First-principles data

DFT-r2SCAN predicts that Cs$_2$IF$_7$ [C2/c] has an average atomic basin volume of cesium from Bader analysis of 35.7 Å^3, an average atomic basin volume of iodine from Bader analysis of 11.6 Å^3 and an average atomic basin volume of fluorine from Bader analysis of 15.6 Å^3.
DFT-r2SCAN gives Pd$_2$AlSn [P4/mmm] an average atomic basin volume of palladium from Bader analysis of 20.0 Å^3, an average atomic basin volume of aluminum from Bader analysis of 6.4 Å^3 and an average atomic basin volume of tin from Bader analysis of 19.1 Å^3.
DFT-r2SCAN predicts that La$_4$N$_2$S$_3$ [C2/c] has an average atomic basin volume of lanthanum from Bader analysis of 21.6 Å^3, an average atomic basin volume of nitrogen from Bader analysis of 17.1 Å^3 and an average atomic basin volume of sulfur from Bader analysis of 31.1 Å^3.
DFT-r2SCAN gives Ba$_2$AgGe$_3$ [Fmmm] an average atomic basin volume of barium from Bader analysis of 28.6 Å^3, an average atomic basin volume of silver from Bader analysis of 26.7 Å^3 and an average atomic basin volume of germanium from Bader analysis of 28.3 Å^3.
DFT-r2SCAN predicts that Ca$_3$Ni$_6$Sb$_4$As$_2$ [Immm] has an average atomic basin volume of calcium from Bader analysis of 14.1 Å^3, an average atomic basin volume of nickel from Bader analysis of 14.9 Å^3, an average atomic basin volume of antimony from Bader analysis of 27.4 Å^3 and an average atomic basin volume of arsenic from Bader analysis of 20.8 Å^3.
r2SCAN+rVV10 gives C$_{34}$H$_{31}$NO$_2$ [P1] an average atomic basin volume of carbon from Bader analysis of 10.3 Å^3, an average atomic basin volume of hydrogen from Bader analysis of 6.3 Å^3, an average atomic basin volume of oxygen from Bader analysis of 15.7 Å^3 and an average atomic basin volume of nitrogen from Bader analysis of 14.7 Å^3.
r2SCAN+rVV10 predicts that CdZn$_2$Se$_3$ [Cc] has an average atomic basin volume of cadmium from Bader analysis of 21.5 Å^3, an average atomic basin volume of zinc from Bader analysis of 14.7 Å^3 and an average atomic basin volume of selenium from Bader analysis of 31.6 Å^3.
r2SCAN+rVV10 gives KLaSiSe$_4$ [P2$_1$] an average atomic basin volume of potassium from Bader analysis of 22.1 Å^3, an average atomic basin volume of lanthanum from Bader analysis of 22.0 Å^3, an average atomic basin volume of silicon from Bader analysis of 7.8 Å^3 and an average atomic basin volume of selenium from Bader analysis of 37.3 Å^3.